Computed values

compound, symmetry, theory, first-shell Hg bond distance (max.) [Å]
ordered Mg0.5Hg0.5Te, Pmn2_1, HSE06, 2.852